1. BeSe(110) [F-43m] on top of AlInAs2(100) [P-4m2] [zincblende (110)]: r2SCAN+rVV10 with HSE06 band edges VBM of the film relative to the substrate -1.09 eV, CBM of the film relative to the substrate 0.84 eV
2. Sr3V2O8(0001) [R-3m] on top of ScAl3N4(010) [Cm] [wurtzite (11-20)]: r2SCAN+rVV10 with HSE06 band edges VBM of the film relative to the substrate -2.03 eV, CBM of the film relative to the substrate -1.84 eV
3. I-42d CdSnP2(101) on P63/m Si3N4(11-20): r2SCAN+rVV10 with HSE06 band edges VBM of the film relative to the substrate 1.49 eV, CBM of the film relative to the substrate -3.10 eV
4. K2PtCl6(111) [Fm-3m] on top of Si(111) [Fd-3m]: r2SCAN+rVV10 with HSE06 band edges VBM of the film relative to the substrate -1.46 eV, CBM of the film relative to the substrate 0.345 eV
5. CuAlS2(110) [I-42d] on top of Y2O3(110) [Ia-3]: r2SCAN+rVV10 with HSE06 band edges VBM of the film relative to the substrate 2.89 eV, CBM of the film relative to the substrate 0.344 eV
6. MgAl2O4(110) [Fd-3m] on top of SnO2(100) [P42/mnm]: r2SCAN+rVV10 with HSE06 band edges VBM of the film relative to the substrate 0.684 eV, CBM of the film relative to the substrate 5.10 eV
7. Li2O(111) [Fm-3m] on top of 4H SiC(0001)A, fit 2: r2SCAN+rVV10 with HSE06 band edges VBM of the film relative to the substrate -3.31 eV, CBM of the film relative to the substrate 0.217 eV
8. NaF(100) [Fm-3m] on top of LiI(100) [Fm-3m]: r2SCAN+rVV10 with HSE06 band edges VBM of the film relative to the substrate -3.85 eV, CBM of the film relative to the substrate 0.0227 eV
9. GdGaO3(100) [Pnma] on top of LiO(11-20) [P63/mmc]: r2SCAN+rVV10 with HSE06 band edges (remark: 4f levels left out) VBM of the film relative to the substrate -0.76 eV, CBM of the film relative to the substrate 0.70 eV
10. Sc2Si2O7(110) [C2/m] on top of Y2GeO5(20-1) [C2/c]: r2SCAN+rVV10 with HSE06 band edges VBM of the film relative to the substrate -0.580 eV, CBM of the film relative to the substrate -0.0552 eV
11. Nd2O3(01-11) [P-3m1] on top of ZrSiO4(100) [I41/amd]: r2SCAN+rVV10 with HSE06 band edges (remark: 4f levels left out) VBM of the film relative to the substrate 1.78 eV, CBM of the film relative to the substrate 0.565 eV
12. LaCuOSe(100) [P4/nmm] on top of Sr2In2O5(100) [Ima2]: r2SCAN+rVV10 with HSE06 band edges VBM of the film relative to the substrate 2.03 eV, CBM of the film relative to the substrate 2.36 eV
13. Bi4Ge3O12(110) [I-43d] on top of YAlO3(100) [Pnma]: r2SCAN+rVV10 with HSE06 band edges VBM of the film relative to the substrate 0.02 eV
14. MgF2(100) [P42/mnm] on top of BaTiO3(100) [Amm2], fit 2: r2SCAN+rVV10 with HSE06 band edges VBM of the film relative to the substrate -3.41 eV, CBM of the film relative to the substrate 2.70 eV
15. MoTe2(0001) [P63/mmc] on top of CuBSe2(110) [I-42d]: r2SCAN+rVV10 with HSE06 band edges VBM of the film relative to the substrate 0.48 eV, CBM of the film relative to the substrate -0.65 eV
16. SrNiF6(11-20) [R-3m] on top of CrN(100) [Fm-3m]: r2SCAN+rVV10 with HSE06 band edges VBM of the film relative to the substrate -2.39 eV, CBM of the film relative to the substrate -0.17 eV
17. NaCl(100) [Fm-3m] on top of InSb(110) [F-43m]: r2SCAN+rVV10 with HSE06 band edges VBM of the film relative to the substrate -3.00 eV, CBM of the film relative to the substrate 3.59 eV
18. BaNiO3(10-10) [P63/mmc] on top of Mg2PN3(100) [Cmc21]: r2SCAN+rVV10 with HSE06 band edges VBM of the film relative to the substrate -2.08 eV, CBM of the film relative to the substrate -4.04 eV
19. SrIn2O4(001) [Pnma] on top of SrSe(100) [Fm-3m]: r2SCAN+rVV10 with HSE06 band edges VBM of the film relative to the substrate -1.63 eV, CBM of the film relative to the substrate -1.08 eV
20. F-43m GaAs(110) on P21/m In6S7(100): r2SCAN+rVV10 with HSE06 band edges VBM of the film relative to the substrate -0.260 eV, CBM of the film relative to the substrate 0.341 eV
21. TiNiSn(110) [F-43m] on top of InP(110) [F-43m]: r2SCAN+rVV10 with HSE06 band edges VBM of the film relative to the substrate 0.811 eV, CBM of the film relative to the substrate 0.0240 eV
22. P63/mmc MgMoN2(0001) on Pna21 LiB3O5(100): r2SCAN+rVV10 with HSE06 band edges VBM of the film relative to the substrate 6.03 eV, CBM of the film relative to the substrate -1.11 eV
23. P42/mnm CoF2(100) on R-3m KNdTe2(10-14): r2SCAN+rVV10 with HSE06 band edges (remark: 4f levels left out) VBM of the film relative to the substrate -2.26 eV, CBM of the film relative to the substrate 1.12 eV
24. Y2GeO5(20-1) [C2/c] on top of LaAlO3(110) [Pm-3m]: r2SCAN+rVV10 with HSE06 band edges VBM of the film relative to the substrate 0.10 eV, CBM of the film relative to the substrate 1.09 eV
25. R-3m RbTmS2(10-14) on P3221 SiO2(10-10): r2SCAN+rVV10 with HSE06 band edges (remark: 4f levels left out) VBM of the film relative to the substrate 4.47 eV, CBM of the film relative to the substrate -0.209 eV
26. BaTiO3(100) [Amm2] on top of Bi2O2S(011) [Pnnm]: r2SCAN+rVV10 with HSE06 band edges VBM of the film relative to the substrate -1.02 eV
27. PtS(110) [P42/mmc] on top of AgInTe2(110) [I-42d]: r2SCAN+rVV10 with HSE06 band edges VBM of the film relative to the substrate -0.53 eV, CBM of the film relative to the substrate 0.24 eV
28. CaSnO3(01-12) [R-3] on top of KNbO3(100) [Amm2], fit 2: r2SCAN+rVV10 with HSE06 band edges VBM of the film relative to the substrate -0.458 eV, CBM of the film relative to the substrate 1.05 eV
29. Pm-3m KTaO3(100) on Amm2 BaTiO3(100): r2SCAN+rVV10 with HSE06 band edges VBM of the film relative to the substrate -0.711 eV, CBM of the film relative to the substrate -0.796 eV
30. LiRhO2(10-14) [R-3m] on top of PtGeSe(010) [Pca21]: r2SCAN+rVV10 with HSE06 band edges VBM of the film relative to the substrate -0.68 eV, CBM of the film relative to the substrate 1.81 eV
31. GaN(110) [F-43m] on top of BeTe(110) [F-43m]: r2SCAN+rVV10 with HSE06 band edges VBM of the film relative to the substrate -2.48 eV, CBM of the film relative to the substrate -1.86 eV
32. BeSe(110) [F-43m] on top of Ba2ZnO3(001) [C2/c]: r2SCAN+rVV10 with HSE06 band edges VBM of the film relative to the substrate 1.15 eV, CBM of the film relative to the substrate 0.0146 eV